| Crystal | Symmetry | Method | Result |
|---|---|---|---|
| La₄PSe₂S | I4/mmm | vdW-DF3-opt1 | conventional cell volume (Z = 2) 428.0 Å³; volume per atom 26.75 Å³ |
| Na3TaS4 | I-42m | r2SCAN+D3(BJ)-ATM | unit cell volume (Z = 2) 440.5 Å³; volume per atom 27.53 Å³ |
| WMoCSi | Pmm2 | r2SCAN+SOC | cell volume V (Z = 1) 51.48 Å³ |
| MgHgSeTe | R3m | LDA | unit cell volume (hexagonal axes) 352.5 Å³; number of formula units Z 3 |
| Hf₄NbGa₃ intermetallic | I4/mcm | r²SCAN | unit cell volume (32 atoms) 597.8 Å³ |
| NaBiTeS | P4/nmm | r2SCAN+rVV10 | unit cell volume (8 atoms) 231.7 Å³ |
| Na₂HPS₄ | Cm | optPBE-vdW | cell volume 364.7 Å³; number of formula units Z 2; volume per atom 22.79 Å³ |
| Co₅Si₃ (cobalt silicide) | Cmmm | SevenNet-l3i5 (machine-learned potential) | conventional cell volume 170.6 Å³; number of atoms in the cell 16 |
| Mo₁₃C₁₀ (molybdenum carbide) | Imm2 | GGA-PBEsol | conventional cell volume (Z = 2) 500.5 Å³ |
| Ba₂CuZn intermetallic | P6₃/mmc | SevenNet-l3i5 (machine-learned potential) | unit-cell volume (Z = 2) 315.3 Å³; volume per atom 39.41 Å³ |
| Sr₂BeCrN₄ (strontium beryllium chromium nitride) | Cmc2₁ | r²SCAN | unit cell volume (32 atoms) 427.8 Å³ |
| FePt₂Zn intermetallic | I4/mmm | r²SCAN | unit-cell volume 112.8 Å³; number of formula units Z 2 |
| rhombohedral lanthanum gallate | - | PET-OMat-S (machine-learned potential) | volume of the conventional unit cell (hexagonal axes, Z = 6) 365.8 Å³; volume per atom 12.19 Å³ |
| CoMn₂S₃ (cobalt manganese sulfide) | P4̄m2 | r2SCAN+rVV10 | unit cell volume (Z = 12) 1423 Å³; volume per atom 19.76 Å³ |
| Cd5S3Te2 | R3m | Stillinger-Weber (force field) | cell volume V (hexagonal axes) 845.7 Å³; number of atoms in the cell 30 |
| D022 VNi₃ | - | vdW-DF2 | unit cell volume (Z = 2) 96.24 Å³ |
| InPaO₄ (indium protactinium oxide) | Pbcn | r²SCAN | unit cell volume 337.4 Å³; number of formula units Z 4 |
| WSnS₂Se₂ | Cm | rVV10 | unit cell volume (Z = 2) 286.0 Å³ |
| La₂Ge₂Se | R3̄m | LDA | volume of the unit cell (hexagonal axes, 15 atoms) 368.6 Å³; volume per atom 24.58 Å³ |
| RhAl₃ intermetallic | Pm3̄m | GGA-PBEsol | unit cell volume 56.78 Å³; number of atoms in the cell 4; volume per atom 14.19 Å³ |
| SnMgS₂ (tin magnesium sulfide) | P4mm | vdW-DF-cx | unit-cell volume (4 atoms) 95.68 Å³ |
| YGa₂ intermetallic | P6/mmm | revTPSS | volume of the conventional unit cell 60.99 Å³; number of atoms in the cell 3; volume per atom 20.33 Å³ |
| Mo₇Ru intermetallic | Im3̄m | HSE | conventional cell volume 242.5 Å³; number of formula units Z 2 |
| CuFeCl₃Br | P1 | GGA-PBEsol | cell volume 154.9 Å³; number of formula units Z 1; volume per atom 25.82 Å³ |